HISS+SOC run on ordered HgS0.75Te0.25 [Pmn21] finished: volume of the unit cell = 434.9 Å³, number of atoms in the cell = 16
PBEsol run on CrRh2 [Cmcm] finished: volume of the unit cell (12 atoms) = 153.0 Å³